We ran r²SCAN+rVV10 on C10H17NO in P-1 and found that its unit-cell volume is 448.9 Å³, its number of formula units Z is 2 and its volume per atom is 7.740 Å³. When NbO(PO4) in P4/nmm is calculated with HSE06 hybrid DFT, the unit-cell volume (Z = 2) is 171.5 Å³. When orthorhombic Al2NiMgCaSi in Cmcm is calculated with r2SCAN meta-GGA, the unit-cell volume (24 atoms) is 427.0 Å³ and the volume per atom is 17.79 Å³. We ran HSE06 hybrid DFT on tetragonal intermetallic Pt2AuZn in P4/mmm and found that its unit-cell volume is 61.61 Å³ and its number of atoms in the cell is 4. We ran HSE06 hybrid DFT on orthorhombic rubidium lithium fluoride (RbLi2F3) in Immm and found that its unit-cell volume is 148.8 Å³ and its number of atoms in the cell is 12. When hexagonal GaPtMn in P63/mmc is calculated with PBE0, the unit-cell volume (6 atoms) is 92.94 Å³. When cubic perovskite potassium cobalt trifluoride is calculated with DFT (PBEsol) (remark: not the ground state), the unit-cell volume is 65.33 Å³ and the number of atoms in the cell is 5. When rhombohedral Zn3CdSe2Te2 in R3m is calculated with r²SCAN+rVV10, the unit-cell volume (hexagonal axes, 24 atoms) is 640.6 Å³ and the volume per atom is 26.69 Å³. We ran HSE06 hybrid DFT on ScNaSe2 in R3m and found that its unit-cell volume (hexagonal axes) is 306.9 Å³ and its number of formula units Z is 3. We ran rev-vdW-DF2 on IrI2F2 in Cmmm and found that its unit-cell volume (Z = 2) is 203.7 Å³ and its volume per atom is 20.37 Å³. We ran r2SCAN meta-GGA on orthorhombic intermetallic Sc6Fe2Cd in Immm and found that its unit-cell volume (Z = 4) is 751.7 Å³. We ran r2SCAN meta-GGA on tetragonal intermetallic Fe3Rh3Pt2 in P4/mmm and found that its unit-cell volume is 109.4 Å³ and its number of formula units Z is 1. We ran DFT (PBE) on CrGeTe3 in R-3 and found that its unit-cell volume (hexagonal axes, 30 atoms) is 942.0 Å³ and its volume per atom is 31.40 Å³. We ran r2SCAN meta-GGA on monoclinic Y6SiS5 in C2/m and found that its unit-cell volume (24 atoms) is 524.9 Å³ and its volume per atom is 21.87 Å³. When orthorhombic barium calcium silicide (BaCaSi4) in Pbam is calculated with r2SCAN meta-GGA, the unit-cell volume is 569.8 Å³ and the number of formula units Z is 4. We ran HSE06 hybrid DFT on tetragonal PbSnIn2Pt4Ba4Ge8 in I4mm and found that its unit-cell volume is 942.7 Å³ and its number of formula units Z is 2. We ran DFT (PBEsol) on trigonal Al4In2P3As3 in P3m1 and found that its unit-cell volume is 279.0 Å³ and its number of formula units Z is 1. When cubic molybdenum trifluoride (MoF3) in Pm-3m is calculated with r2SCAN meta-GGA, the unit-cell volume is 69.30 Å³ and the number of atoms in the cell is 4. We ran PET-MAD-S 1.6 (machine-learned potential) on rhombohedral WVCN in R3m and found that its unit-cell volume (hexagonal axes) is 116.2 Å³ and its number of formula units Z is 3. When wurtz-stannite AgCd2GaSe4 in Pmn21 is calculated with MACE-MPA-0 (machine-learned potential), the unit-cell volume (Z = 2) is 449.4 Å³. When Ba2FeNiO6 in P4/mmm is calculated with PET-OMat-S (machine-learned potential), the unit-cell volume (10 atoms) is 131.7 Å³. We ran r2SCAN meta-GGA on triclinic molybdenum cobalt silicide (Mo11CoSi24) in P1 and found that its unit-cell volume (36 atoms) is 475.9 Å³. When orthorhombic intermetallic FeNiIr in Imm2 is calculated with r2SCAN meta-GGA, the unit-cell volume (6 atoms) is 74.28 Å³ and the volume per atom is 12.38 Å³. When rock-salt quicklime is calculated with DFT (PBEsol), the unit-cell volume is 108.4 Å³ and the number of atoms in the cell is 8. We ran PBEsol0 on cubic PtGeTe in P213 and found that its unit-cell volume (Z = 4) is 239.1 Å³ and its volume per atom is 19.92 Å³. When NiCu2N in P4/mmm is calculated with r2SCAN meta-GGA, the unit-cell volume (Z = 1) is 52.72 Å³. When tetragonal HgTl2GeSe4 in I-42m is calculated with r²SCAN+rVV10, the unit-cell volume (Z = 2) is 432.6 Å³ and the volume per atom is 27.04 Å³. When orthorhombic NiTa4B4H in Immm is calculated with r2SCAN meta-GGA, the unit-cell volume is 204.4 Å³ and the number of atoms in the cell is 20. We ran DFT (PBE) on orthorhombic intermetallic Co4Pd in Immm and found that its unit-cell volume (Z = 2) is 118.9 Å³. When CdPd2Ag in Fm-3m is calculated with AM05, the unit-cell volume is 257.2 Å³ and the number of formula units Z is 4. When cubic intermetallic YbCu4Cd in F-43m is calculated with r2SCAN meta-GGA, the unit-cell volume (24 atoms) is 362.4 Å³ and the volume per atom is 15.10 Å³. We ran PBE+U on trigonal sodium manganese aluminum fluoride (NaMnAlF6) in P321 and found that its unit-cell volume (27 atoms) is 337.5 Å³.